Compound	Symmetry	System	Method	Result	experiment
anatase TiO2	I41/amd	(110) surface, 6.7 Å film	LAK	surface EA 4.17 eV	TiO2 (anatase, I41/amd): surface electron affinity = 4.1 eV (conduction band minimum relative to vacuum)
johachidolite AlCaB3O7	-	(0 1 0) surface, CaO-terminated, with BO beneath, from the bulk band edges	r2SCAN meta-GGA	surface EA -0.14 eV	-
orthorhombic perovskite GaYO3	-	(1 0 0) surface, terminated by 2 O, with Y beneath, from the bulk band edges	HSE06 hybrid DFT	surface EA 1.92 eV	-
ZrGe2O6	C2/c	(1 1 -1) surface, O-terminated, with Ge beneath, from the bulk band edges	r2SCAN meta-GGA	surface EA 3.73 eV	-
C21H13CdNO4	P-1	(1 -1 0) surface, terminated by O (out of O2H), with 2 H, CH, OH (out of O2H) and H beneath, from the bulk band edges	HSE06 hybrid DFT	surface EA 3.28 eV	-
weberite CrNiNa2F7	-	(1 1 0) surface, terminated by half a layer of F, with F and 2 F beneath, from the bulk band edges	r²SCAN+U	surface EA 3.40 eV	-
iridarsenite (iridium diarsenide)	-	(0 1 0) surface, As-terminated, with Ir beneath, from the bulk band edges	HSE06 hybrid DFT	surface EA 4.48 eV	-
Cu3TaTe4	P-43m	(111) surface, ending in 3 Cu over 3 Te, from the bulk band edges	r²SCAN+rVV10	surface EA 4.32 eV	-
Mg2Ga2S5	-	sheet, two layers, parallel, S over S	MS0	EA 3.75 eV	-
Gd3GaO6	Cmc21	(110) surface, ending in O over Gd, O and Ga, from the bulk band edges	HSE06 hybrid DFT	surface EA 0.83 eV	-
Sb2SSeTe	-	nanosheet	r2SCAN meta-GGA	EA 4.53 eV	-
AgF2H	R-3m	(11-20) surface, thickness t = 9.2 Å	HSE06@PBE	surface EA 3.63 eV	-
BaTa2O6 (barium metatantalate)	Pmma	(1 0 0) surface, terminated by half a layer of BaO, with O beneath, from the bulk band edges	r2SCAN meta-GGA	surface EA 2.61 eV	-
SnCd2SiAs4	I-4	(1 1 0) surface, CdSiAs2-terminated, with As beneath, from the bulk band edges	HSE06 hybrid DFT	surface EA 4.48 eV	-
CaO	P63/mmc	(11-20) surface, 9.9 Å film	DFT-LDA	surface EA 1.71 eV	CaO (Fm-3m): surface electron affinity = 1 eV
HgCd2S3	Cmc21	(0 1 0) surface, thickness t = 7.2 Å	DFT (PBEsol)	surface EA 4.56 eV	-